[vdW-DF2] EuF2 [Fm-3m]: elastic stiffness constant C33 = 108 GPa, elastic stiffness constant C44 = 26.8 GPa, elastic stiffness constant C66 = 26.8 GPa [measured: C44 = 29.91 GPa (single crystal)]